First-principles data

* CuPt₂RhO₆ in Cmmm, orthorhombic: r2SCAN+U colour CIELAB (L*) 63, colour CIELAB (a*) 1, colour CIELAB (b*) -8, colour CIELAB (C*) 8
* CaNiAl₅ in P4/mmm, tetragonal: r²SCAN colour CIELAB (L*) 82, colour CIELAB (a*) -3, colour CIELAB (b*) 4, colour CIELAB (C*) 5
* Cu₂CoSe₄ in C2/m, monoclinic: r²SCAN colour CIELAB (L*) 84, colour CIELAB (a*) -3, colour CIELAB (b*) 6, colour CIELAB (C*) 6
* SmPtGe2 in Immm: r²SCAN colour CIELAB (L*) 75, colour CIELAB (a*) -1, colour CIELAB (b*) 1, colour CIELAB (C*) 1
* YRh₂Al in Fm3̄m, cubic: r²SCAN colour CIELAB (L*) 68, colour CIELAB (a*) 8, colour CIELAB (b*) -9, colour CIELAB (C*) 12
* Cs₂SrNpO₆ in Fm3̄m, cubic: r²SCAN colour CIELAB (L*) 48, colour CIELAB (a*) -1, colour CIELAB (b*) -11, colour CIELAB (C*) 11
* CaNi2Ge in Pmmn: r²SCAN colour CIELAB (L*) 77, colour CIELAB (a*) 4, colour CIELAB (b*) 3, colour CIELAB (C*) 5
* PbMo6Se8 in R-3: r²SCAN colour CIELAB (L*) 70, colour CIELAB (a*) 2, colour CIELAB (b*) -1, colour CIELAB (C*) 3
* BaIr₃Sn₂ in P6/mmm, hexagonal: r²SCAN colour CIELAB (L*) 82, colour CIELAB (a*) -1, colour CIELAB (b*) 15, colour CIELAB (C*) 15
* InIr₄Te₈ in F4̄3m, cubic: r2SCAN+rVV10 colour CIELAB (L*) 69, colour CIELAB (a*) -2, colour CIELAB (b*) -1, colour CIELAB (C*) 2
* quaternary Heusler MnFeCoGa in F-43m: r²SCAN colour CIELAB (L*) 80, colour CIELAB (a*) -4, colour CIELAB (b*) 6, colour CIELAB (C*) 7
* CaRhAl11 in C2/m: r²SCAN colour CIELAB (L*) 88, colour CIELAB (a*) 1, colour CIELAB (b*) 0.00, colour CIELAB (C*) 1